{"compound": "RbAg3S2", "space_group": "C2/m", "method": "r2SCAN", "root-mean-square displacement of sulfur atoms along a at 298 K [Å]": 0.133, "S rms displacement from equilibrium along b, ⟨u_b²⟩^(1/2), at 298 K [Å]": 0.139, "√⟨u_c²⟩ of S at 298 K [Å]": 0.147}
{"compound": "Ti₅Mo₃", "space_group": "P4/mmm, No. 123", "system": "-1.5% uniaxial strain along [001]", "method": "PBEsol", "density of electronic states g(E) within roughly 0.2 eV on either side of the Fermi level [states/eV per atom]": 1.569, "E_strain [meV/atom]": 1.061, "uniaxial tensile stress (negative in compression) [GPa]": -1.565}
{"compound": "Er₂MoO₆", "space_group": "C2/c, No. 15", "method": "r2SCAN", "remark": "4f levels left out", "calculated bandgap [eV]": 2.26}
{"compound": "GaAs", "system": "Mo at the Ga position, in the growth that favours it most", "method": "r2SCAN with HSE06 band edges", "defect formation energy at mid-gap [eV]": 2.28}